Within HSEsol, Cs2AlH3 in P63mc is found to have a calculated band gap of 2.13 eV. Within r2SCAN, Cs3SrTlSn3 in C2/m, no. 12 is found to have a calculated band gap of 1.11 eV. Within HSE06, orthorhombic LaTaO4 is found to have a calculated band gap of 4.95 eV. Within HSE06, K2Sr(CO3)2 in R-3m is found to have a calculated band gap of 5.79 eV.